Calculated properties

Compound & Space group & Theory & Result \\
\hline
BaSi$_6$ON$_8$ & Imm2, No. 44 & r2SCAN shifted to the HSE06 gap & refractive index at 589 nm (along a) 1.97; refractive index at 589 nm (along b) 1.98; refractive index at 589 nm (along c) 1.98 \\
Ni$_5$Ge$_3$ (001)/AlP (110) & - & r2SCAN+rVV10 & shortest distance across 2.14 Å; interface dipole -0.12 eV \\
Ba$_4$BiTe$_3$ & Pm$\bar{3}$m, No. 221 & r2SCAN+rVV10 & states at the Fermi level per eV per atom of its element (Ba 5d) 0.16; states at the Fermi level per eV per atom of its element (Bi 6s) 0.008; states at the Fermi level per eV per atom of its element (Bi 6p) 2.08; states at the Fermi level per eV per atom of its element (Te 5s) 0.001; states at the Fermi level per eV per atom of its element (Te 5p) 0.077 \\
YRh$_2$B$_2$C & I4/mmm, No. 139 & r2SCAN meta-GGA & states at the Fermi level 0.33 per eV per atom \\